formula & symmetry & case & method & result \\
\hline
Pb$_{2}$Si$_{5}$C$_{5}$Sn$_{2}$ & R3m & - & GGA-PBEsol & volume per atom 16.6 Å³ per atom \\
ZrGeTe3Se & Cmc21 & - & r2SCAN+rVV10 & average QTAIM atomic volume of Zr 14.5 Å^3; average QTAIM atomic volume of Ge 18.8 Å^3; average QTAIM atomic volume of Te 35.2 Å^3; average QTAIM atomic volume of Se 30.1 Å^3 \\
hollandite-type BaRu$_{6}$O$_{12}$ & - & - & r2SCAN meta-GGA & mass per unit volume 6.73 g/cc; decomposition energy (negative if stable) 13 meV atom⁻¹; cohesive energy per atom 5.26 eV atom⁻¹; DOS at the Fermi level 0.30 per eV per atom \\
Ba$_{2}$NiO$_{4}$ & I4/mmm & K dopant on a Ba site, K doping level: 10% & r2SCAN meta-GGA & a-axis length 3.948 Å; c-axis length 13.01 Å; average distance from the dopant site to its 9 nearest neighbors 2.795 Å; ΔV/V (per-atom volumes) -0.116 % \\